DFT results

Within r²SCAN, GaCuSeS (I2_12_12_1) is found to have a field gradient Vzz (Cu) of -1.61 ×10²¹ V/m², a field gradient's asymmetry (Cu) of 0.09, a quadrupole coupling size (Cu) of 8.57 MHz, a highest NQR line (Cu) of 4.29 MHz, a field gradient Vzz (Ga) of 0.54 ×10²¹ V/m² and a field gradient's asymmetry (Ga) of 0.23.
Ga2ZnBa5 (I4/mcm) was studied in r²SCAN, where its plasma frequency equals 1.53 eV, its rms Fermi velocity equals 2.48 ×10⁵ m/s, its resistivity times mean free path equals 56.6 ×10⁻¹⁶ Ω m², its lowest plasma frequency equals 1.43 eV, its highest plasma frequency equals 1.57 eV and its resistivity times mean free path along best axis equals 53.9 ×10⁻¹⁶ Ω m².
Within r2SCAN+U, SrCu4TiO17P4 (P42_12) is found to have a mean Bader charge (Sr) of 1.76 e, a mean Bader charge (Cu) of 1.29 e, a mean Bader charge (Ti) of 2.37 e, a mean Bader charge (P) of 3.88 e and a mean Bader charge (O) of -1.46 e.
A S-site vacancy in ZnS (P3m1) (Wyckoff position 1a (0, 0, 0.34)) was studied in r2SCAN with HSE06 band edges (remark: further charges may be stable), where its transition level above valence band (+2/0) equals 1.61 eV, its transition level below conduction band (+2/0) equals 1.77 eV, its transition level above valence band (0/-2) equals 2.98 eV and its transition level below conduction band (0/-2) equals 0.40 eV.